Simulation summary

Task: estimate the r²SCAN result for the La(3d) photoemission peak of Th3P4-type La<sub>3</sub>Te<sub>4</sub> (reference: fcc lanthanum, in space group 225).
Answer: initial state part of the shift 1.03 eV

Task: estimate the HSE result for Mg6CrVO8 (space group P4/mmm).
Answer: sizes of the largest moments within atomic spheres (Cr) 3.17 μB and sizes of the largest moments within atomic spheres (V) 2.20 μB

Task: estimate the r2SCAN+D3(BJ)+SOC result for Mg<sub>7</sub>Sn (space group Fm-3m).
Answer: energy of formation -0.04 eV/atom

Q: What does r²SCAN give for Zr2Au3 (space group I4/mmm)?
A: The mean Bader basin volume (Zr) is 14.1 Å³ and the mean Bader basin volume (Au) is 22.8 Å³.

Task: estimate the HSE result for a CaMgOS(120) slab (space group Pca2<sub>1</sub>) (CaS termination above MgO, from the bulk band edges).
Answer: surface electron affinity 1.57 eV

Task: estimate the r²SCAN result for Ga<sub>5</sub>RuO<sub>4</sub> (space group P2<sub>1</sub>/m).
Answer: volume 11.9 Å³/atom

Task: estimate the r²SCAN result for MgIn2 (space group C2/m).
Answer: plasma frequency 8.24 eV, rms Fermi velocity 12.4 ×10⁵ m/s, resistivity times mean free path 9.35 ×10⁻¹⁶ Ω m², lowest plasma frequency 7.36 eV, highest plasma frequency 8.66 eV and resistivity times mean free path along best axis 8.59 ×10⁻¹⁶ Ω m²

Q: What does a learned potential give for amorphous Si56Y44 oxynitride with 16% N?
A: The density is 3.811 g/cm³, the number density is 75.324 atoms/nm³ and the mean coordination of the cations is 5.150.

Task: estimate the r²SCAN result for ordered Mg<sub>0.75</sub>Zn<sub>0.25</sub>Se (space group Amm2).
Answer: mean electronic relative permittivity 4.506 and long-wavelength refractive index (mean over directions) 2.123

Q: What does r²SCAN give for ordered Sc<sub>3</sub>Se<sub>0.5</sub>S<sub>1.5</sub> (space group P2<sub>1</sub>/m)?
A: The elastic constant (C46) is 9.1 GPa.

Task: estimate the r²SCAN result for CaAg5SbO6 (space group P-31c).
Answer: gap slope with pressure 15.9 meV/GPa, calculated gap slope with log volume -1.76 eV, calculated least direct gap slope with log volume -1.76 eV and hydrostatic bulk modulus 111 GPa

Task: estimate the r2SCAN+rVV10 result for TaW<sub>3</sub>Pt<sub>2</sub> (space group Cmmm).
Answer: energy of formation -0.18 eV/atom

Q: What does r²SCAN give for Lu<sub>3</sub>C<sub>2</sub>H (space group Immm)?
A: The states at the Fermi level per eV per atom of its element (Lu 5d) is 0.037, the states at the Fermi level per eV per atom of its element (Lu 4f) is 0.001, the states at the Fermi level per eV per atom of its element (C 2p) is 0.031 and the states at the Fermi level per eV per atom of its element (H 1s) is 0.00.

Q: What does r2SCAN+D3(BJ) give for In<sub>2</sub>Te<sub>3</sub> (space group Cmc2<sub>1</sub>)?
A: The calculated smallest direct gap is 0.672 eV.
In the lab, In2Te3 (F-43m) shows a smallest direct gap of 1.14 eV (298 K).

Task: estimate the r2SCAN+rVV10 result for GaSn<sub>4</sub>Te<sub>5</sub> (space group Immm).
Answer: colour CIELAB (L*) 88, colour CIELAB (a*) 3, colour CIELAB (b*) 4 and colour CIELAB (C*) 5

Task: estimate the GGA-PBEsol result for monoclinic Ag2ZnSnSTe3 (space group Cm) (+1% biaxial strain parallel to (001)).
Answer: longest distance from Zn to its first shell of neighbours 2.692 Å and strain normal to the (001) plane -1.359 %

Q: What does r2SCAN+U give for CoMnCrO<sub>4</sub> (space group Imma)?
A: The Curie Weiss temperature is -101 K.

Q: What does r²SCAN give for Ta<sub>2</sub>Ni<sub>3</sub>Ga (space group P6<sub>3</sub>/mmc)?
A: The electrons per atom (filled shells, Ta 5d) is 4.1, the band centre from the Fermi level (filled shells, Ta 5d) is -2.47 eV, the electrons per atom (filled shells, Ni 3d) is 8.8, the band centre from the Fermi level (filled shells, Ni 3d) is -2.42 eV, the electrons per atom (filled shells, Ga 4s) is 1.2 and the band centre from the Fermi level (filled shells, Ga 4s) is -7.86 eV.

Task: estimate the HSE06 with spin–orbit coupling result for ordered In<sub>0.5</sub>Ga<sub>0.5</sub>N (space group I-42d).
Answer: undoped Seebeck coefficient (900 K) -590 μV/K

Task: estimate the r²SCAN result for the neutral Zr vacancy in Zr<sub>6</sub>Rh<sub>7</sub>Al<sub>16</sub> (space group Fm-3m) (under zirconium-rich conditions).
Answer: unrelaxed formation energy 3.60 eV and change of net moment -1.9 μB

Q: What does PBEsol+DMFT give for Hf substituting for Ta in TaVPd6 (space group P4/mmm) (1 in 4)?
A: The largest lasting moment of a d shell in the paramagnet is 2.611 μB and the largest instantaneous moment of a d shell is 2.929 μB.

Q: What does HSE06 with spin–orbit coupling give for holes in BaSrBiSbO6 (space group R3)?
A: The Seebeck coefficient at 300 K (doping 1e+18 per cm³) is 635 μV/K, the Seebeck coefficient at 300 K (doping 1e+19 per cm³) is 438 μV/K, the Seebeck coefficient at 300 K (doping 1e+20 per cm³) is 245 μV/K and the Seebeck coefficient at 300 K (doping 1e+21 per cm³) is 78 μV/K.

Task: estimate the r²SCAN result for ZnIn<sub>2</sub>SnO<sub>6</sub> (space group R3).
Answer: density 7.02 g/cm³, energy above competing phases 40 meV/atom and cohesive energy 4.43 eV/atom

Q: What does r²SCAN give for Sc3MgN (space group C2/m)?
A: The bulk modulus is 74 GPa.

Q: What does r2SCAN+rVV10 give for amorphous Zr50Pb25Ti25 oxide (remark: a learned potential made the glass; this method failed its lab check; its conductivities tend to be low)?
A: The Allen-Feldman thermal conductivity at 300 K is 0.764 W/(m K) and the thermal diffusivity at 300 K is 0.336 mm²/s.

Q: What does r2SCAN+rVV10 with HSE06 band edges give for KCl(100) (Fm-3m) on MgTe(10-10) (P6<sub>3</sub>mc)?
A: The valence offset (film less substrate) is -2.90 eV and the conduction offset (film less substrate) is 0.576 eV.

Task: estimate the r²SCAN result for ordered Zr<sub>0.5</sub>Ti<sub>0.5</sub>Fe (space group P4/mmm).
Answer: interband ε2 (0.5 eV) 42, interband ε2 (0.75 eV) 22, interband ε2 (1 eV) 21, interband ε2 (1.25 eV) 21, interband ε2 (1.5 eV) 19 and interband ε2 (2 eV) 18

Q: What does DD-RSH-CAM give for a Nb-for-Hf substitution in ordered Hf<sub>0.5</sub>Ti<sub>0.5</sub>O<sub>2</sub> (space group P-1)?
A: The zero phonon line (hole capture at charge 0) is 4.16 eV, the relaxation energy (hole capture at charge 0) is 0.95 eV, the mean phonon energy (hole capture at charge 0) is 81 meV, the lower bound on the Huang Rhys factor (hole capture at charge 0) is 11.7, the classical barrier to nonradiative capture (hole capture at charge 0) is 2.71 eV and the emission peak if radiative (hole capture at charge 0) is 3.21 eV.

Task: estimate the r2SCAN+D3(BJ) result for a La<sub>6</sub>ZnBi<sub>2</sub>(10-10) slab (space group P-62m) (7.5 Å thin film).
Answer: work function 2.58 eV

Task: estimate the r²SCAN result for La<sub>3</sub>Pd<sub>2</sub>Sn<sub>4</sub> (space group C2/m).
Answer: bulk modulus 74 GPa

Task: estimate the r²SCAN result for Rh2CuB (space group Cmcm).
Answer: field gradient Vzz (B) -0.34 ×10²¹ V/m², field gradient's asymmetry (B) 0.30, quadrupole coupling size (B) 0.330 MHz and highest NQR line (B) 0.168 MHz

Task: estimate the HSE06 with spin-orbit coupling where it matters, at 300 K result for zinc-blende ZnS (space group F-43m).
Answer: density-of-states mass of the electrons in HSE06 0.20 mₑ